Compound & Symmetry & Method & Result \\
\hline
orthorhombic ZnBeTe₂ & Pna2₁ & the study of doping limits (r2SCAN, against HSE06's band edges) & p-type doping limit relative to the valence band maximum -0.76 eV; E_CBM − E_pin for n-type doping 0.98 eV \\
tetragonal BeCdSn₂P₄ & I4̄2m & the study of doping limits (r2SCAN, against HSE06's band edges) & p-type doping limit relative to the valence band maximum 0.31 eV; E_CBM − E_pin for n-type doping -0.28 eV; doping limit (lesser of n-type and p-type) -0.28 eV \\